According to r2SCAN, Co5Mo2Ni4W (No. 25) has a DOS near EF (about ±0.4 eV) of 1.100 states/eV per atom. According to r2SCAN+rVV10, the Cu(111)/1L ZrS2 junction has an unrelaxed work of separation W_sep of 1.126 J m-2, an interface distance d of 2.183 angstrom, a WF of the contact of 4.909 eV and a vacuum level shift on adding the 2D layer of 0.297 eV.